| compound | system | functional | remark | result |
|---|---|---|---|---|
| melt-quenched amorphous SrTiO3 | Al incorporated on the Ti site | hybrid DFT (HSE06) | this method failed its lab check; a learned potential made the glass | std. dev. of the 0/-1 charge transition level (above VBM, over sites) 0.27 eV |
| melt-quenched amorphous Si4N2O5 | Ge incorporated on the Si site | hybrid DFT (HSE06) | this method failed its lab check in oxides; a learned potential made the glass; HSE06 spreads holes too much in silica | std. dev. of the 0/-1 charge transition level (above VBM, over sites) 0.66 eV; std. dev. of the -1/-2 charge transition level (above VBM, over sites) 0.77 eV; std. dev. of the 0/-2 charge transition level (above VBM, over sites) 0.62 eV |